Computed values

| Crystal | Symmetry | Method | Heat capacity at 50 K and constant volume [J/(mol K)] | Heat capacity at 100 K and constant volume [J/(mol K)] | Heat capacity at 200 K and constant volume [J/(mol K)] | Heat capacity at 298 K and constant volume [J/(mol K)] | Heat capacity at 600 K and constant volume [J/(mol K)] | Heat capacity at 1000 K and constant volume [J/(mol K)] |
|---|---|---|---|---|---|---|---|---|
| BaAl4 | I4/mmm | DFT (r2SCAN) | 29.5 | 69.0 | 104.0 | 114.5 | 122.0 | 123.5 |
| KNiP3O9 | R3 | r2SCAN+U | 38 | 97 | 176 | 225 | 298 | 328 |
| arsenopyrite-type RuSbS | - | DFT (r2SCAN) | 11.4 | 35.1 | 59.1 | 66.9 | 72.6 | 74.1 |
| Nb2InC MAX phase | - | DFT (r2SCAN) | 19.2 | 47.6 | 72.4 | 83.6 | 94.8 | 98.0 |
| Sr4CrMoO8 | C2/m | r2SCAN+U | 50 | 136 | 238 | 284 | 329 | 342 |
| LaBS3 | P21/m | DFT (r2SCAN) | 32.5 | 62.5 | 89.5 | 102.0 | 117.0 | 121.5 |
| Ag2CdGeTe3Se | Cm | r2SCAN+rVV10 | 100.0 | 156.0 | 186.4 | 193.6 | 197.6 | 199.2 |
| BaSrMgBi2 | Cmc21 | r2SCAN+rVV10 | 69.0 | 101.5 | 117.5 | 121.5 | 124.0 | 124.5 |
| Ba2CuO4 | I4/mmm | DFT (r2SCAN) | 30.8 | 77.7 | 131.6 | 152.6 | 168.7 | 172.2 |
| NiCN2 | P63/mmc | DFT (r2SCAN) | 6.0 | 24.4 | 52.0 | 65.6 | 83.2 | 91.6 |
| Ca2PbO4 | Pbam | DFT (r2SCAN) | 20.3 | 60.9 | 119.0 | 144.2 | 165.9 | 171.5 |
| PdInTaO6 | P42nm | DFT (r2SCAN) | 22.5 | 66.6 | 131.4 | 167.4 | 207.0 | 217.8 |
| Ba5Sm8Mn4O21 | I4/m | r2SCAN+U | 186 | 426 | 699 | 813 | 908 | 935 |
| LaY2ScSe6 | R3 | r2SCAN+rVV10 | 97 | 181 | 228 | 239 | 247 | 249 |
| BaCuTe2O7 | Ama2 | DFT (r2SCAN) | 42 | 97 | 172 | 212 | 255 | 267 |
| Cr2F7 | Imma | r2SCAN+U | 32.4 | 78.3 | 143.1 | 176.4 | 209.7 | 218.7 |
| BaAu2SiSe4 | I222 | r2SCAN+rVV10 | 92.8 | 140.8 | 176.0 | 188.0 | 196.0 | 198.4 |
| NbS2Br2 | P-1 | r2SCAN+rVV10 | 33.0 | 69.0 | 100.5 | 112.0 | 121.0 | 123.5 |
| alpha-Ni2P2O7 | P21/c | r2SCAN+U | 21 | 68 | 136 | 178 | 236 | 258 |
| ThOs2Si2 | I4/mmm | DFT (r2SCAN) | 35.0 | 66.5 | 98.5 | 111.0 | 121.0 | 123.5 |
| Y2GeO5 | P21/c | DFT (r2SCAN) | 20.8 | 64.0 | 122.4 | 152.8 | 184.8 | 193.6 |
| TbAl | Pbcm | DFT (r2SCAN) | 17.2 | 32.4 | 43.6 | 46.8 | 49.0 | 49.6 |
| Ba2MnHfO6 | Fm-3m | r2SCAN+U | 32 | 89 | 166 | 202 | 235 | 244 |
| Cs2HPO4·2H2O | P21/c | DFT (r2SCAN) | 71 | 116 | 164 | 199 | 260 | 295 |